Calculated properties

Q: What does r2SCAN + SOC give for n-type conduction in monoclinic lanthanum(III) tungstate in C2/c, No. 15?
A: The Seebeck coefficient α for a doping density of 1e+18/cm³ at room temperature is -593 μV/K, the Seebeck coefficient α for a doping density of 1e+19/cm³ at room temperature is -396 μV/K, the Seebeck coefficient α for a doping density of 1e+20/cm³ at room temperature is -204 μV/K and the Seebeck coefficient α for a doping density of 1e+21/cm³ at room temperature is -47 μV/K.